Simulation summary

We ran EV93 on trigonal Gd₂Pd₆In in P-3m1 (remark: another spin order may be lower) and found that its magnetic moment is 14.25 μB per formula unit.

We ran DFT-r2SCAN on CaAl2O4 in P21/c and found that its magnetic moment is 0.00 μB per formula unit.

We ran DFT-PBEsol on trigonal ScAsS in P3m1 and found that its magnetic moment is 0.00 μB per formula unit.

When trigonal NbFe₃Ga₂ in P-3m1 is calculated with DFT-PBEsol (remark: another spin order may be lower), the magnetic moment is 0.72 μB per formula unit.

We ran DFT-r2SCAN on tetragonal Mg₅Rh₃ in I4/mmm and found that its magnetic moment is 0.00 μB per formula unit.

When triclinic Co₃Nb₂O₈ in P-1 is calculated with BEEF-vdW (remark: another spin order may be lower), the magnetic moment is 9.00 μB per formula unit.

When orthorhombic LaMnInSe₃ in Cmcm is calculated with r2SCAN+rVV10, the magnetic moment is 0.00 μB per formula unit.

We ran r2SCAN+rVV10 on tetragonal Mn₄CoAl₅ in P4/mmm (remark: other calculations of this phase find no net moment) and found that its magnetic moment is 10.47 μB per formula unit.